## RbScGeTe3 (space group P2_1/m)
r2SCAN+rVV10 results
hull distance: 0.0 meV/atom
cohesive energy Ec: 3.78 eV/atom
density ρ: 4.77 g/cm³
E_form (SOC): -1.002 eV/atom

## CdC2O4 (space group P21/c)
r²SCAN results
hull distance: 86 meV/atom
cohesive energy Ec: 5.23 eV/atom
density ρ: 4.03 g/cm³

## Mg3VO4 (space group Cmmm)
r2SCAN+U results
hull distance: 6 meV/atom
density ρ: 4.10 g/cm³

## C10H9NO2Se (space group P-1)
r2SCAN+rVV10 results
hull distance: 203 meV/atom
cohesive energy Ec: 5.01 eV/atom
density ρ: 1.90 g/cm³

## Fe2PdBr6Cl2 (space group P-3)
r2SCAN+U+rVV10 results
hull distance: 98 meV/atom
density ρ: 3.86 g/cm³

## Ga2Te2BrCl (space group Cm)
r2SCAN+rVV10 results
hull distance: 50 meV/atom
cohesive energy Ec: 3.03 eV/atom
density ρ: 4.46 g/cm³
E_form (SOC): -0.719 eV/atom

## Li2AgAlF6 (space group R3)
r²SCAN results
hull distance: 46 meV/atom
cohesive energy Ec: 4.52 eV/atom
density ρ: 3.96 g/cm³

## UNp4S10 (space group I4/m)
r²SCAN results
hull distance: 21 meV/atom
cohesive energy Ec: 5.35 eV/atom
density ρ: 7.30 g/cm³
E_form (SOC): -1.830 eV/atom

## RbCoScCl6 (space group C2)
r2SCAN+U+rVV10 results
hull distance: 30 meV/atom
density ρ: 2.61 g/cm³

## Al2CrO5 (space group C2/c)
r2SCAN+U results
hull distance: 50 meV/atom
density ρ: 4.25 g/cm³

## PtGeSe (space group P2_13)
r²SCAN results
hull distance: 22 meV/atom
cohesive energy Ec: 4.62 eV/atom
density ρ: 10.34 g/cm³
E_form (SOC): -0.581 eV/atom
experimental value: PtGeSe (orthorhombic, Pca21): density = 10.52 g/cm³ (X-ray density)

## SrCaAsCl (space group R3m)
r2SCAN+rVV10 results
hull distance: 35 meV/atom
cohesive energy Ec: 4.10 eV/atom
density ρ: 3.48 g/cm³

## K3YNp2S6 (space group C2/m)
r2SCAN+rVV10 results
hull distance: 0.0 meV/atom
cohesive energy Ec: 4.98 eV/atom
density ρ: 4.55 g/cm³
E_form (SOC): -1.969 eV/atom

## KIn(BF4)2 (space group P-3)
r²SCAN results
hull distance: 30 meV/atom
cohesive energy Ec: 4.85 eV/atom
density ρ: 2.65 g/cm³

## BiGaV2O8 (space group P-3m1)
r²SCAN results
hull distance: 78 meV/atom
cohesive energy Ec: 5.24 eV/atom
density ρ: 5.10 g/cm³
E_form (SOC): -2.100 eV/atom

## vanadium sesquioxide (space group P1)
r2SCAN+U results
hull distance: 60 meV/atom
density ρ: 4.80 g/cm³
experimental value: V2O3 (R-3c): density = 4.87 g/cm³ (293 K)